{"compound": "trigonal ScMgRh2Ga2", "space_group": "P-3m1, no. 164", "method": "DFT-r2SCAN", "unscreened plasma energy of free electrons [eV]": 4.18, "least unscreened plasma energy over polarisations [eV]": 3.31, "lowest plasmon [eV]": 17.17, "plasmonic quality −ε1/ε2 at 633 nm": 0.19, "sunlight absorbed by an opaque piece [%]": 42, "daylight through a 10 nm film [%]": 26}
{"compound": "tetragonal Sc2Ni2Cu", "space_group": "P4/mbm, no. 127", "method": "DFT-r2SCAN", "unscreened plasma energy of free electrons [eV]": 4.14, "least unscreened plasma energy over polarisations [eV]": 4.04, "lowest plasmon [eV]": 13.01, "plasmonic quality −ε1/ε2 at 633 nm": 0.26, "sunlight absorbed by an opaque piece [%]": 37, "daylight through a 10 nm film [%]": 24}